Calculated properties

| formula | space group | system | measured | functional | remark | result |
|---|---|---|---|---|---|---|
| barium copper germanide BaCu2Ge2 | I4/mmm | - | - | DFT-r2SCAN | - | ε2^inter(0.5 eV) 22; ε2^inter(0.75 eV) 17; ε2^inter(1 eV) 11; ε2^inter(1.25 eV) 8.7; ε2^inter(1.5 eV) 8.0; ε2^inter(2 eV) 16 |
| Si in place of Ga or In at the interface of In0.5Ga0.5P on GaAs(001) | - | 1.56×10¹⁴ per cm² | - | DFT-HSE06 | - | interfacial segregation energy relative to bulk GaAs -0.13 eV; interfacial segregation energy relative to bulk In0.5Ga0.5P 0.11 eV; partition energy in In0.5Ga0.5P relative to GaAs -0.24 eV |
| Ag6Sn5 intermetallic | C2/c | - | - | DFT-r2SCAN | - | Ag 4d contribution to N(EF) in states per eV per Ag atom 0.061; Sn 5s contribution to N(EF) in states per eV per Sn atom 0.088; Sn 5p contribution to N(EF) in states per eV per Sn atom 0.53 |
| calcium monophosphide | P-62m | - | - | HSE06 + spin-orbit coupling | - | intrinsic carrier density at 600 K 4e+15 per cm³; intrinsic carrier density at 900 K 2.2e+17 per cm³ |
| Ca3LaCd4Si4 | C2/m | - | - | MACE-MPA-0 (machine-learned potential) | doubtful: it relaxed to a cell whose proportions differ from the given one's by over 8% | atomic volume 23.4 Å³ per atom |
| CsIn2Br3 | Pmc21 | - | - | r²SCAN+rVV10 shifted to the HSE06 gap | - | refractive index n (λ → ∞) 2.28; ε_inf 5.19; n at 589 nm 2.55; double refraction at long wavelengths 0.160; Δn at 589 nm 0.329; energy at which direct absorption first reaches 1 per micrometre 2.33 eV |
| silver ruthenium chloride Ag3RuCl6 | P2/m | - | - | r²SCAN+rVV10 | the magnetic order is undecided | largest atomic magnetic moment 0.69 Bohr magnetons; magnetic polarization J 0.05 T; abs(P(EF)) 51 %; energy of the lowest non-ferromagnetic order relative to the ferromagnetic state 0.0 meV per magnetic atom |
| Mg3Ag4Ga intermetallic | R-3m | - | - | DFT-r2SCAN | - | bulk modulus B 77 GPa |
| FrMgVF6 | Imma | - | - | r²SCAN+U | - | atomic volume 15.6 Å³ per atom |
| C9H15NOS | P-1 | - | - | r²SCAN+rVV10 | - | atomic volume 8.4 Å³ per atom |
| B2 nickel titanium | Pm-3m | - | C44 40 GPa (B2) | BLYP | - | second-order elastic constant C33 159 GPa; second-order elastic constant C44 36.5 GPa; second-order elastic constant C66 36.5 GPa |
| inverse perovskite Sm3InN | - | - | - | DFT-r2SCAN | - | centroid of the Sm-projected phonon DOS 104 cm-1; centroid of the In-projected phonon DOS 97 cm-1; centroid of the N-projected phonon DOS 378 cm-1 |
| ZrNi7 intermetallic | P-6m2 | - | - | DFT-HSE06 | doubtful: the cell isn't fully relaxed | E_form -0.12 eV/atom |
| cerium zinc germanide Ce2Zn3Ge6 | Cmcm | - | - | DFT-r2SCAN | - | dNN(Ge–Ge) 2.47 Å; dNN(Zn–Ge) 2.53 Å; dNN(Ce–Ge) 3.14 Å |
| strontium platinum titanium oxide Sr4PtTi3O12 | P4/m | 300 K | - | DFT-r2SCAN | - | median mean free path (MFP) of heat-conducting phonons 2.4 nm; median group velocity of heat-carrying phonons 3.1 km s⁻¹; median phonon lifetime (heat-carrying modes) 0.77 ps |
| cerium copper antimonide Ce3Cu3Sb4 | I-43d | - | - | DFT-r2SCAN | - | volumetric mass density 7.73 g/cm³; formation energy ΔEcp relative to the most competing phases -7 meV per atom; crystal binding energy relative to isolated atoms 4.26 eV/atom |